First-principles data

Within r2SCAN, Mn2LaSi in #160 is found to have a log moment slope with log volume of 0.83 and a hydrostatic bulk modulus of 66.5 GPa.
TaV2Se2S4 in P3m1 was studied in r²SCAN+rVV10, where its log moment slope with log volume equals 0.61 and its hydrostatic bulk modulus equals 33.4 GPa.
Within r2SCAN, Zr6MnCu in I4/mmm is found to have a log moment slope with log volume of 1.42 and a hydrostatic bulk modulus of 95.0 GPa.
Within r2SCAN, CoZr2Ge in #11 is found to have a log moment slope with log volume of 4.02 and a hydrostatic bulk modulus of 130 GPa.
MoTi2Sc in #123 was studied in r2SCAN, where its log moment slope with log volume equals 0.64.
Within r2SCAN, Ni3Fe4Si in #71 is found to have a log moment slope with log volume of 0.62 and a hydrostatic bulk modulus of 185 GPa.
Within r2SCAN, Sc2ZrPd in P4/mmm is found to have a log moment slope with log volume of 4.07 and a hydrostatic bulk modulus of 83.4 GPa.
AuCuTi in #107 was studied in r2SCAN, where its log moment slope with log volume equals 1.60 and its hydrostatic bulk modulus equals 157 GPa.
Within r2SCAN, NaCl-type gadolinium phosphide is found to have a log moment slope with log volume of 0.01 and a hydrostatic bulk modulus of 85.0 GPa.
Mn6La2SrGe6 in #139 was studied in r2SCAN, where its log moment slope with log volume equals 0.50 and its hydrostatic bulk modulus equals 71.6 GPa.
Ca3P in #11 was studied in r²SCAN+rVV10, where its log moment slope with log volume equals -0.47 and its hydrostatic bulk modulus equals 26.2 GPa.
Within r²SCAN+U, CoAgCa2F8 in #65 is found to have a log moment slope with log volume of -0.03 and a hydrostatic bulk modulus of 72.6 GPa.
Within r2SCAN, V2CoGa in Immm is found to have a log moment slope with log volume of 2.38 and a hydrostatic bulk modulus of 171 GPa.
Within r²SCAN+U, CaLaAgFeO6 in Pc is found to have a log moment slope with log volume of 0.12 and a hydrostatic bulk modulus of 87.4 GPa.
Within r2SCAN, Al2Ca5Sb in #140 is found to have a log moment slope with log volume of -0.04 and a hydrostatic bulk modulus of 32.1 GPa.
NbTa2Ti in #216 was studied in r2SCAN, where its log moment slope with log volume equals 5.21 and its hydrostatic bulk modulus equals 161 GPa.
Pt4CrSr2Ge3 in #115 was studied in r2SCAN, where its log moment slope with log volume equals 0.43 and its hydrostatic bulk modulus equals 107 GPa.
Within r2SCAN, AlIrCoCr in #216 is found to have a log moment slope with log volume of 0.54 and a hydrostatic bulk modulus of 226 GPa.
Within r2SCAN, RuFeZr2 in #123 is found to have a log moment slope with log volume of 2.85 and a hydrostatic bulk modulus of 162 GPa.
AgIrSr6 in #163 was studied in r2SCAN, where its log moment slope with log volume equals 0.18 and its hydrostatic bulk modulus equals 17.0 GPa.
Within r2SCAN, dichromium phosphide in #189 is found to have a log moment slope with log volume of 1.46 and a hydrostatic bulk modulus of 105 GPa.
RuCo2Sr3O9 in #1 was studied in r²SCAN+U, where its log moment slope with log volume equals 0.33 and its hydrostatic bulk modulus equals 148 GPa.
PtFe8 in #139 was studied in r2SCAN, where its log moment slope with log volume equals 0.51 and its hydrostatic bulk modulus equals 186 GPa.
GaNi15Co4 in #123 was studied in r2SCAN, where its log moment slope with log volume equals 0.70 and its hydrostatic bulk modulus equals 210 GPa.